[GGA-PBEsol] SrZnSn (P63/mmc): conventional cell volume (Z = 2) = 162.7 Å³, volume per atom = 27.12 Å³